* Ca₂Ni₇AlP₃ in I-4m2: r2SCAN ħω_p 3.45 eV, root mean square (RMS) electron velocity on the Fermi surface 3.62 ×10⁵ m/s, ρ·λ 15.7 ×10⁻¹⁶ Ω m², ω_p,min 1.06 eV, largest principal plasma frequency 4.16 eV, resistivity–mean free path product along the best axis 10.9 ×10⁻¹⁶ Ω m²